Calculated properties

Nb2BAs in #194 by GGA-PBEsol => D_calc 7.750 g/cm³, average nearest-neighbour interatomic distance 2.367 Å, length of lattice vector a 3.347 Å, lattice constant c 11.99 Å, average B-site bond length (6 nearest neighbors) 2.278 Å
Ti2Ga in P63/mmc, -3% biaxial strain in the (0001) plane by GGA-PBEsol => room-temperature resistivity 49.5 μΩ-cm